r2SCAN meta-GGA predicts that the interface between ZrC and Ga$_2$AsP(001) has an interfacial energy γ of 0.04 J m⁻².